We ran DFT-PBE on monoclinic NdLu2CrSe6 [P21/m, #11] and found that its unit cell volume (20 atoms) is 485.0 Å³.
We ran DFT-r2SCAN on beta-LuBO3 and found that its unit cell volume (hexagonal axes) is 340.2 Å³ and its number of formula units Z is 6.
We ran DFT-PBEsol on half-Heusler LuPtBi [F-43m] and found that its unit cell volume (Z = 4) is 284.6 Å³ and its volume per atom is 23.72 Å³.
We ran MACE-MPA-0 (machine-learned potential) on trigonal Ba5Ta2Nb2O15 [P3m1, #156] and found that its unit cell volume is 360.3 Å³ and its number of atoms in the cell is 24.
We ran r2SCAN+rVV10 on Ba2Sn [Pnma] and found that its unit cell volume is 518.8 Å³ and its number of formula units Z is 4.
When cubic BaSrSi [F-43m, #216] is calculated with DFT-PBEsol, the unit cell volume (Z = 4) is 459.6 Å³ and the volume per atom is 38.30 Å³.
We ran DFT-r2SCAN on monoclinic Hg(SCN)2 [C2/m, #12] and found that its unit cell volume is 288.5 Å³ and its number of formula units Z is 2.
We ran DFT-r2SCAN on FeNp2N3 [Immm] and found that its unit cell volume (Z = 2) is 155.4 Å³ and its volume per atom is 12.95 Å³.
When ScTaN2 [P63/mmc] is calculated with MACE-MPA-0 (machine-learned potential), the unit cell volume is 86.70 Å³ and the number of atoms in the cell is 8.
When InAlO3 [P63/mmc] is calculated with DFT-PBEsol, the unit cell volume (10 atoms) is 109.1 Å³.
When orthorhombic Zr4AgAu3Zn8 [Imm2, #44] is calculated with DFT-HSE06, the unit cell volume (Z = 2) is 551.0 Å³.
We ran DFT-r2SCAN on orthorhombic Ac2S3 [Pnma, #62] and found that its unit cell volume is 558.8 Å³ and its number of formula units Z is 4.